crystal  symmetry  theory  electrons per atom (filled shells, Te 5s)  band centre from the Fermi level (filled shells, Te 5s) [eV]  electrons per atom (filled shells, Te 5p)  band centre from the Fermi level (filled shells, Te 5p) [eV]
AuSbTe  P3m1, No. 156  r²SCAN+rVV10  1.9  -11.74  4.3  -3.48